First-principles data

When Li₈TeO₃ (space group Pm-3m) is calculated with r2SCAN, the conventional cell volume is 138.8 Å³ and the number of formula units Z is 1.

We ran r2SCAN on YAg₃In₂ (space group C2/m) and found that its cell volume V is 512.9 Å³, its number of formula units Z is 4 and its volume per atom is 21.37 Å³.

We ran rVV10 on W₃S₂ (space group I4/mmm) and found that its volume of the unit cell is 172.1 Å³ and its number of atoms in the cell is 10.

When D023 HfAl₃ (space group I4/mmm) is calculated with PBE, the unit cell volume is 275.9 Å³ and the number of atoms in the cell is 16.

We ran rMS-RPBEl on MgHfNi₄ (space group F-43m) and found that its unit cell volume is 312.4 Å³, its number of atoms in the cell is 24 and its volume per atom is 13.02 Å³.

We ran PET-MAD-S 1.6 (machine-learned potential) on TiNbRu₂ (space group Fm-3m) and found that its volume of the unit cell is 245.7 Å³, its number of formula units Z is 4 and its volume per atom is 15.36 Å³.

When Pb₂BeO₃ (space group P321) is calculated with HSE06+D3, the cell volume is 109.1 Å³, the number of formula units Z is 1 and the volume per atom is 18.19 Å³.

When AlBP₂ (space group R3m) is calculated with LDA, the volume of the conventional unit cell (hexagonal axes, Z = 3) is 186.3 Å³.

When VGeSi (space group F222) is calculated with LDA, the unit cell volume is 315.6 Å³ and the number of formula units Z is 8.

When Cs₂TeBr₃Cl₃ (space group Cm) is calculated with PBEsol+D3(BJ), the conventional cell volume (18 atoms) is 537.4 Å³ and the volume per atom is 29.85 Å³.

We ran PBEsol on AlTiC₂ (space group R-3m) and found that its cell volume (hexagonal axes) is 117.5 Å³ and its number of atoms in the cell is 12.

We ran HSE06 on ZnPt₂Si₂ (space group C2/m) and found that its cell volume (10 atoms) is 160.1 Å³.

We ran r²SCAN+rVV10 on Cd₁₃In₂Se₁₆ (space group I-42m) and found that its conventional cell volume (62 atoms) is 1762 Å³.

We ran PBEsol on fcc Pt and found that its unit cell volume is 60.20 Å³, its number of atoms in the cell is 4 and its volume per atom is 15.05 Å³.

We ran LDA on Mg₂Hg (space group Pnma) and found that its cell volume V (12 atoms) is 232.4 Å³.

When trigonal K₂GeF₆ is calculated with PBEsol, the unit cell volume is 127.4 Å³ and the number of atoms in the cell is 9.

We ran r²SCAN+rVV10 on InGeF₃ (space group P2₁/m) and found that its volume of the unit cell is 181.3 Å³ and its number of atoms in the cell is 10.

When Cu₂HgPbS₄ (space group I-42m) is calculated with r²SCAN+SOC, the volume of the unit cell is 353.0 Å³ and the number of formula units Z is 2.

When TiWC₂ (space group R-3m) is calculated with PBEsol, the conventional cell volume (hexagonal axes, 12 atoms) is 120.3 Å³.

When GaSc3N4 (space group Pm) is calculated with PET-OMAD-S (machine-learned potential) (remark: doubtful), the unit cell volume is 101.0 Å³ and the number of formula units Z is 1.

When Al₈NAs₄Sb₃ (space group P3m1) is calculated with PBEsol, the unit cell volume is 375.7 Å³, the number of atoms in the cell is 16 and the volume per atom is 23.48 Å³.

When Al₄Si (space group I4/m) is calculated with r2SCAN, the cell volume V is 153.6 Å³ and the number of atoms in the cell is 10.

We ran BEEF-vdW on ScTiRuIn (space group P4mm) and found that its unit cell volume is 73.59 Å³ and its number of formula units Z is 1.

When LaYSc2O6 (space group P4/mmm) is calculated with PBE, the unit-cell volume (Z = 1) is 132.6 Å³.